Calculated properties

When Ti4CN3 (R-3m, rhombohedral) is calculated with G0W0 from r2SCAN, the lifetime of electrons at 2 eV by G0W0 is 3.6 fs, the inelastic mean free path of electrons at 2 eV by G0W0 is 0.8 nm, the inelastic mean free path of electrons at 5 eV by G0W0 is 0.3 nm, the lifetime of holes at 2 eV by G0W0 is 10.8 fs and the inelastic mean free path of holes at 2 eV by G0W0 is 6.1 nm.